Simulation summary

Zr3O4 (P-4m2, No. 115) by DFT-r2SCAN => logarithmic average phonon frequency ω_log in r2SCAN 29.0 meV, clean-limit London penetration depth (r2SCAN) 104 nm, ξ0 (clean limit, r2SCAN) 276 nm, relative spread of the superconducting gap Δk across the Fermi surface in r2SCAN 113 %, electron–phonon coupling constant times mean square phonon energy in r2SCAN 614 meV²
NbO (Pm-3m) by DFT-r2SCAN => logarithmic average phonon frequency ω_log in r2SCAN 24.8 meV, clean-limit London penetration depth (r2SCAN) 45 nm, ξ0 (clean limit, r2SCAN) 242 nm, relative spread of the superconducting gap Δk across the Fermi surface in r2SCAN 103 %, electron–phonon coupling constant times mean square phonon energy in r2SCAN 476 meV²